Simulation summary

With r2SCAN, we obtain for ZrNiSb (space group Pnma) a Drude plasma energy ħΩ_p of 2.80 eV, a vF,rms of 3.36 ×10⁵ m/s, a ρλ of 21.7 ×10⁻¹⁶ Ω m², a minimum unscreened plasma frequency of 2.33 eV, a largest principal value of ωp of 3.39 eV and a resistivity–mean free path product along the best axis of 15.6 ×10⁻¹⁶ Ω m².
Calculations on MgTi₂Rh₃ (space group P4/mmm) with r2SCAN yield a Drude plasma energy ħΩ_p of 3.48 eV, a vF,rms of 3.43 ×10⁵ m/s, a ρλ of 14.8 ×10⁻¹⁶ Ω m², a minimum unscreened plasma frequency of 1.98 eV, a largest principal value of ωp of 4.03 eV and a resistivity–mean free path product along the best axis of 11.0 ×10⁻¹⁶ Ω m².
With r2SCAN, we obtain for Mn₂FeRu (space group F4̄3m) a Drude plasma energy ħΩ_p of 2.48 eV, a vF,rms of 1.81 ×10⁵ m/s and a ρλ of 17.4 ×10⁻¹⁶ Ω m².
Calculations on Sc₄NiBi₂ (space group I4/mcm) with r2SCAN yield a Drude plasma energy ħΩ_p of 0.46 eV, a vF,rms of 1.45 ×10⁵ m/s, a ρλ of 446 ×10⁻¹⁶ Ω m², a minimum unscreened plasma frequency of 0.42 eV, a largest principal value of ωp of 0.52 eV and a resistivity–mean free path product along the best axis of 265 ×10⁻¹⁶ Ω m².
With r2SCAN+rVV10, we obtain for Ag2MgAlTe4 (space group I-4) a Drude plasma energy ħΩ_p of 2.04 eV, a vF,rms of 2.28 ×10⁵ m/s, a ρλ of 31.2 ×10⁻¹⁶ Ω m², a minimum unscreened plasma frequency of 2.00 eV, a largest principal value of ωp of 2.11 eV and a resistivity–mean free path product along the best axis of 29.8 ×10⁻¹⁶ Ω m².
With r2SCAN, we obtain for ScNi₆Ge₆ (space group Immm) a Drude plasma energy ħΩ_p of 3.22 eV, a vF,rms of 4.25 ×10⁵ m/s, a ρλ of 21.9 ×10⁻¹⁶ Ω m², a minimum unscreened plasma frequency of 2.44 eV, a largest principal value of ωp of 4.18 eV and a resistivity–mean free path product along the best axis of 14.5 ×10⁻¹⁶ Ω m².
Calculations on Ta₁₀Ga₆N (space group P3̄1m) with r2SCAN yield a Drude plasma energy ħΩ_p of 2.89 eV, a vF,rms of 4.03 ×10⁵ m/s, a ρλ of 26.0 ×10⁻¹⁶ Ω m², a minimum unscreened plasma frequency of 1.91 eV, a largest principal value of ωp of 4.22 eV and a resistivity–mean free path product along the best axis of 13.0 ×10⁻¹⁶ Ω m².
With r2SCAN, we obtain for Heusler Co₂MnGa a Drude plasma energy ħΩ_p of 3.16 eV, a vF,rms of 2.79 ×10⁵ m/s, a ρλ of 15.7 ×10⁻¹⁶ Ω m² and a degree of transport spin polarisation of 36 %.
Calculations on Fe2Pt8Au (space group C2/m) with r2SCAN yield a Drude plasma energy ħΩ_p of 3.90 eV, a vF,rms of 3.63 ×10⁵ m/s, a ρλ of 14.0 ×10⁻¹⁶ Ω m², a minimum unscreened plasma frequency of 3.70 eV, a largest principal value of ωp of 4.05 eV and a resistivity–mean free path product along the best axis of 12.6 ×10⁻¹⁶ Ω m².
Calculations on Sr₈Bi₅Se (space group I4̄) with r2SCAN+rVV10 yield a Drude plasma energy ħΩ_p of 1.44 eV, a vF,rms of 2.34 ×10⁵ m/s, a ρλ of 60.4 ×10⁻¹⁶ Ω m², a minimum unscreened plasma frequency of 1.44 eV, a largest principal value of ωp of 1.45 eV and a resistivity–mean free path product along the best axis of 59.3 ×10⁻¹⁶ Ω m².
With r2SCAN, we obtain for Ca₃Y₂Pt₄ (space group P2₁/c) a Drude plasma energy ħΩ_p of 2.14 eV, a vF,rms of 3.07 ×10⁵ m/s, a ρλ of 35.8 ×10⁻¹⁶ Ω m², a minimum unscreened plasma frequency of 2.00 eV, a largest principal value of ωp of 2.39 eV and a resistivity–mean free path product along the best axis of 30.8 ×10⁻¹⁶ Ω m².
With r2SCAN, we obtain for Ti₂Nb₃Pd (space group P1̄) a Drude plasma energy ħΩ_p of 3.24 eV, a vF,rms of 2.80 ×10⁵ m/s, a ρλ of 14.4 ×10⁻¹⁶ Ω m², a minimum unscreened plasma frequency of 2.60 eV, a largest principal value of ωp of 3.60 eV and a resistivity–mean free path product along the best axis of 12.2 ×10⁻¹⁶ Ω m².
Calculations on Ti₄Mo₂Si₃C₃ (space group C2/c) with r2SCAN yield a Drude plasma energy ħΩ_p of 3.29 eV, a vF,rms of 3.39 ×10⁵ m/s, a ρλ of 16.7 ×10⁻¹⁶ Ω m², a minimum unscreened plasma frequency of 2.56 eV, a largest principal value of ωp of 3.67 eV and a resistivity–mean free path product along the best axis of 14.0 ×10⁻¹⁶ Ω m².
Calculations on BaCuZnGa (space group R3m) with r2SCAN yield a Drude plasma energy ħΩ_p of 4.47 eV, a vF,rms of 5.78 ×10⁵ m/s, a ρλ of 16.8 ×10⁻¹⁶ Ω m², a minimum unscreened plasma frequency of 3.01 eV, a largest principal value of ωp of 5.04 eV and a resistivity–mean free path product along the best axis of 14.5 ×10⁻¹⁶ Ω m².
Calculations on Ca₂RhP (space group R3m) with r2SCAN+rVV10 yield a Drude plasma energy ħΩ_p of 4.07 eV, a vF,rms of 5.42 ×10⁵ m/s, a ρλ of 17.9 ×10⁻¹⁶ Ω m², a minimum unscreened plasma frequency of 1.06 eV, a largest principal value of ωp of 4.93 eV and a resistivity–mean free path product along the best axis of 12.4 ×10⁻¹⁶ Ω m².
Calculations on MgNi4Sn5 (space group C2/m) with r2SCAN yield a Drude plasma energy ħΩ_p of 4.11 eV, a vF,rms of 5.75 ×10⁵ m/s, a ρλ of 17.9 ×10⁻¹⁶ Ω m², a minimum unscreened plasma frequency of 3.76 eV, a largest principal value of ωp of 4.31 eV and a resistivity–mean free path product along the best axis of 16.3 ×10⁻¹⁶ Ω m².